Calculated properties

At the Eliashberg theory (on r2SCAN's linear response, with PBEsol's spin-orbit correction) level, SrAuGa [Pnma, no. 62] (spin-orbit: if heavy) shows a superconducting temperature by isotropic Eliashberg theory in r2SCAN, with any correction for spin-orbit coupling of 0.5 K, a superconducting temperature by anisotropic Eliashberg theory in r2SCAN, with any correction for spin-orbit coupling of 0.5 K, an electron-phonon coupling λ in r2SCAN, with any correction for spin-orbit coupling of 0.48, a logarithmic mean energy of the phonons that couple in r2SCAN, with any correction for spin-orbit coupling of 8.6 meV, a Sommerfeld coefficient γ in r2SCAN, with any correction for spin-orbit coupling of 4.60 mJ/(mol K²) and a London penetration depth without defects in r2SCAN, with any correction for spin-orbit coupling of 81 nm. According to isotropic Eliashberg theory in r2SCAN, Li3Sc5O8 [R-3m] has a superconducting temperature by isotropic Eliashberg theory in r2SCAN, with any correction for spin-orbit coupling of 3.5 K. According to isotropic Eliashberg theory in r2SCAN, YMg4Pd [Pmma, no. 51] has a superconducting temperature by isotropic Eliashberg theory in r2SCAN, with any correction for spin-orbit coupling of 0.0 K.